DFT results

compound & space group & method & remark & result \\
\hline
Sr$_2$BeAs$_2$ & Cmc2$_1$ & PBEsol & - & unit cell volume (20 atoms) 514.1 Å³ \\
Au$_3$InBi$_2$ & I4/mmm & HSE12s & - & cell volume 300.1 Å³; number of atoms in the cell 12 \\
Ti3Fe2Al3 & P-62m & r2SCAN & - & conventional cell volume 120.1 Å³; number of atoms in the cell 8 \\
K$_2$Si$_2$O$_5$ & Cccm & r2SCAN & - & unit cell volume 595.8 Å³; number of atoms in the cell 36; volume per atom 16.55 Å³ \\
C54 TiSi$_2$ & - & PET-OMat-S (machine-learned potential) & - & unit cell volume (Z = 8) 339.4 Å³ \\
NiZr2NbTe6 & P-1 & r2SCAN & - & volume of the conventional unit cell 587.4 Å³; number of atoms in the cell 20 \\
CsTlV2Br8 & R-3 & r2SCAN+U+rVV10 & - & cell volume V (hexagonal axes, 36 atoms) 1279 Å³; volume per atom 35.54 Å³ \\
CoAuSn$_8$ & C222 & PBEsol & - & volume of the conventional unit cell (20 atoms) 491.4 Å³ \\
Nb$_2$S$_3$Se & P3m1 & GFN1-xTB (tight binding) & doubtful: it relaxed to a cell whose proportions differ from the given one's by over 8% & unit-cell volume 99.04 Å³; number of formula units Z 1 \\
YCu$_2$ & Imma & PBE & - & volume of the unit cell 216.7 Å³; number of formula units Z 4 \\
BaMn$_2$As$_2$ & I4/mmm & r2SCAN & - & volume of the unit cell (Z = 2) 233.7 Å³; volume per atom 23.37 Å³ \\
Fe$_5$PtPdNi & Imma & MACE-MPA-0 (machine-learned potential) & - & cell volume (Z = 4) 413.9 Å³; volume per atom 12.94 Å³ \\
V$_4$Mo$_3$W & Fmmm & SevenNet-0 (machine-learned potential) & doubtful: it relaxed to a cell whose proportions differ from the given one's by over 8% & unit cell volume 469.6 Å³; number of formula units Z 4 \\
Hf$_2$N$_2$S & I4/mmm & r2SCAN+SOC & - & conventional cell volume 199.6 Å³; number of formula units Z 2 \\
CoNi$_3$Si$_8$ & Cmmm & r2SCAN+SOC & - & cell volume 306.3 Å³; number of atoms in the cell 24; volume per atom 12.76 Å³ \\
Zr3HfS8 & P-4m2 & SevenNet-l3i5 (machine-learned potential) & - & unit-cell volume (12 atoms) 254.1 Å³ \\